Simulation summary

F-43m SiC(100) on I4/mmm Sr3Ti2O7(001) by r2SCAN+rVV10 -> smallest cross-interface atomic separation 1.24 Å
Zr2CoNi3Si4 (P-4m2) by r2SCAN -> Fermi-level DOS projected onto Zr 4d orbitals (per eV per Zr atom) 0.55, Fermi-level DOS projected onto Co 3d orbitals (per eV per Co atom) 0.40, Fermi-level DOS projected onto Ni 3d orbitals (per eV per Ni atom) 0.22, Fermi-level DOS projected onto Si 3p orbitals (per eV per Si atom) 0.13
Ti2TaMoSi4 (Pmm2) by PBEsol -> lowest zone-centre optic mode frequency (negative when imaginary) 82.29 cm^-1
V2WTe6 (C2/m) by r2SCAN+rVV10 -> elastic modulus c44 27.4 GPa, elastic modulus c55 21.8 GPa, elastic modulus c66 20.8 GPa, elastic modulus c15 6.4 GPa, elastic modulus c25 -1.6 GPa, elastic modulus c35 12.5 GPa
BiInS2 (C2/m) by r2SCAN+rVV10 -> Fermi-level density of states 0.030 per eV per atom
CaBi4S7 (Cm), electron transport by r2SCAN + spin-orbit coupling (remark: The undoped crystal's own electrons and holes change the coefficient by 10 μV/K or more up to 10¹⁸ per cm³ at 900 K, and the second set's often at heavier doping and lower temperature too. Those values hang on the gap, and on giving electrons and holes the same relaxation time. r2SCAN usually makes a gap too narrow. HSE06 gives these bands a gap of 1.00 eV) -> maximum PF/τ at 300 K 3.6 ×10¹⁰ W/(m K² s), maximum PF/τ at 600 K 7.8 ×10¹⁰ W/(m K² s), maximum PF/τ at 900 K 11 ×10¹⁰ W/(m K² s)
CsCl-type LaMg by r2SCAN (remark: without LO-TO splitting) -> highest phonon wavenumber at q = 0 (without LO–TO splitting) 200 cm^-1
MgAlNS (P4/mmm) by PBEsol -> bulk modulus K 128 GPa
La2CoIr4P3 (P-4m2) by r2SCAN -> atomic volume 17.0 Å^3/atom
Cs2ZnF5 (P4/mmm), -2% biaxial strain in the (001) plane by HSE06 -> calculated energy gap 0.00 eV
Ba3GdInS6 (R-3c) by r2SCAN+rVV10 -> centroid of the Ba-projected phonon DOS 88 cm^-1, centroid of the Gd-projected phonon DOS 108 cm^-1, centroid of the In-projected phonon DOS 126 cm^-1, centroid of the S-projected phonon DOS 209 cm^-1
Cu2ZnGeTe4 (I-4), neutral Te vacancy by r2SCAN+rVV10 -> total magnetic moment change ΔM upon vacancy formation 0.00 μ_B